First-principles data

According to r2SCAN, hexagonal BaNi3Ag2 (P6/mmm, #191) has a states at the Fermi level per eV per atom of its element (Ba 5d) of 0.14, a states at the Fermi level per eV per atom of its element (Ni 3d) of 1.40 and a states at the Fermi level per eV per atom of its element (Ag 4d) of 0.099.

According to rVV10, a sheet of NpI3 (Cmcm) (2 layers) has a cleavage energy of 0.3 J/m².

At the HSE06 level, rhombohedral As2Te2S (R-3m, #166) shows a computed band gap of 1.0 eV.

According to HISS, trigonal Cd3ZnS3Te (11-20) (P3m1, #156) (10.3 Å thick) (remark: doubtful: it includes the strain energy of another functional's geometry) has a surface energy of 0.2 J/m².

According to HSE06 with spin–orbit coupling, conduction electrons in trigonal Cd2SeS (P3m1, #156) has a Seebeck coefficient at 300 K (doping 1e+18 per cm³) of -249 μV/K, a Seebeck coefficient at 300 K (doping 1e+19 per cm³) of -91 μV/K and a Seebeck coefficient at 300 K (doping 1e+20 per cm³) of -24 μV/K.

At the r²SCAN+U level, ilmenite-type MnSnO3 (R-3) shows a mean phonon frequency (Mn) of 184 cm-1, a mean phonon frequency (Sn) of 210 cm-1 and a mean phonon frequency (O) of 434 cm-1.

According to r2SCAN, tetragonal Zr2PtBe2 (P4/mbm, #127) has a mean Bader basin volume (Zr) of 14.4 Å³, a mean Bader basin volume (Pt) of 29.5 Å³ and a mean Bader basin volume (Be) of 7.4 Å³.

According to r²SCAN+rVV10, amorphous Te0.67Si0.33 (remark: a learned potential made the glass; its conductivities tend to be high) has a Cahill-Pohl minimum thermal conductivity at 300 K of 0.23 W/(m K), a Cahill-Pohl minimum thermal conductivity at high temperature of 0.24 W/(m K), a longitudinal speed of sound of 2.22 km/s and a transverse speed of sound of 1.21 km/s.